Computed values

Within r²SCAN, rhombohedral NaTiSe2 [R-3m, rhombohedral] is found to have a net moment per formula unit of 0.00 μB.